Computed values

r2SCAN+rVV10 run on Cs6TeI2Br2 (C2/m) finished: EFG Vzz (Te) = 3.88 ×10²¹ V/m², electric field gradient asymmetry η at the tellurium nucleus = 0.03, EFG Vzz (I) = -1.21 ×10²¹ V/m², electric field gradient asymmetry η at the iodine nucleus = 0.23, I quadrupolar coupling constant CQ (absolute value) = 20.1 MHz, position of the highest-frequency peak in the iodine NQR spectrum = 5.96 MHz
DFT (r2SCAN) run on Pd₆CuAl₂ (P4₂/mnm) finished: EFG Vzz (Cu) = 1.11 ×10²¹ V/m², electric field gradient asymmetry η at the copper nucleus = 0.64, Cu quadrupolar coupling constant CQ (absolute value) = 5.92 MHz, position of the highest-frequency peak in the copper NQR spectrum = 3.16 MHz, EFG Vzz (Al) = -0.53 ×10²¹ V/m², electric field gradient asymmetry η at the aluminum nucleus = 0.31
r2SCAN+rVV10 run on C4H12CoN2O6S2 (P21/c) finished: EFG Vzz (N) = -6.52 ×10²¹ V/m², electric field gradient asymmetry η at the nitrogen nucleus = 0.38, N quadrupolar coupling constant CQ (absolute value) = 3.22 MHz, position of the highest-frequency peak in the nitrogen NQR spectrum = 2.72 MHz, EFG Vzz (Co) = -13.2 ×10²¹ V/m², electric field gradient asymmetry η at the cobalt nucleus = 0.92
DFT (r2SCAN) run on Zr₂Co₃ (Immm) finished: EFG Vzz (Zr) = -4.16 ×10²¹ V/m², electric field gradient asymmetry η at the zirconium nucleus = 0.02, Zr quadrupolar coupling constant CQ (absolute value) = 17.7 MHz, position of the highest-frequency peak in the zirconium NQR spectrum = 5.31 MHz
r2SCAN+U run on Sr3FeTa2O9 (C2/m) finished: EFG Vzz (Fe) = 18.0 ×10²¹ V/m², electric field gradient asymmetry η at the iron nucleus = 0.14, EFG Vzz (Ta) = 3.16 ×10²¹ V/m², electric field gradient asymmetry η at the tantalum nucleus = 0.41, Ta quadrupolar coupling constant CQ (absolute value) = 242 MHz, position of the highest-frequency peak in the tantalum NQR spectrum = 51.0 MHz
r2SCAN+rVV10 run on K3LiU2S6 (C2/m) finished: EFG Vzz (Li) = 0.03 ×10²¹ V/m²
r2SCAN+rVV10 run on Cs₂AmBr₆ (P3̄m1) finished: EFG Vzz (Cs) = 0.72 ×10²¹ V/m², electric field gradient asymmetry η at the cesium nucleus = 0.63, Cs quadrupolar coupling constant CQ (absolute value) = 0.060 MHz, position of the highest-frequency peak in the cesium NQR spectrum = 0.012 MHz, EFG Vzz (Br) = 18.2 ×10²¹ V/m², electric field gradient asymmetry η at the bromine nucleus = 0.23
DFT (r2SCAN) run on Y₃Co₂Al₇ (R3̄m) finished: EFG Vzz (Co) = -6.00 ×10²¹ V/m², electric field gradient asymmetry η at the cobalt nucleus = 0.34, Co quadrupolar coupling constant CQ (absolute value) = 61.0 MHz, position of the highest-frequency peak in the cobalt NQR spectrum = 12.9 MHz
DFT (r2SCAN) run on LaIr2Si2N (I4/mmm) finished: EFG Vzz (La) = -8.02 ×10²¹ V/m², electric field gradient asymmetry η at the lanthanum nucleus = 0.00, La quadrupolar coupling constant CQ (absolute value) = 40.0 MHz, position of the highest-frequency peak in the lanthanum NQR spectrum = 8.56 MHz, EFG Vzz (Si) = -0.68 ×10²¹ V/m², electric field gradient asymmetry η at the silicon nucleus = 0.00
DFT (r2SCAN) run on NdPd₂Ge₂ (I4/mmm) finished: EFG Vzz (Pd) = 1.90 ×10²¹ V/m², electric field gradient asymmetry η at the palladium nucleus = 0.00, Pd quadrupolar coupling constant CQ (absolute value) = 30.2 MHz, position of the highest-frequency peak in the palladium NQR spectrum = 9.07 MHz, EFG Vzz (Ge) = 5.89 ×10²¹ V/m², electric field gradient asymmetry η at the germanium nucleus = 0.00
r2SCAN+rVV10 run on C₁₇H₁₅ClN₂O₅ (P1̄) finished: EFG Vzz (Cl) = 34.1 ×10²¹ V/m², electric field gradient asymmetry η at the chlorine nucleus = 0.15, Cl quadrupolar coupling constant CQ (absolute value) = 67.4 MHz, position of the highest-frequency peak in the chlorine NQR spectrum = 33.8 MHz
r2SCAN+rVV10 run on C17H14O3S (P-1) finished: EFG Vzz (S) = 8.24 ×10²¹ V/m², electric field gradient asymmetry η at the sulfur nucleus = 0.08, S quadrupolar coupling constant CQ (absolute value) = 13.8 MHz, position of the highest-frequency peak in the sulfur NQR spectrum = 6.92 MHz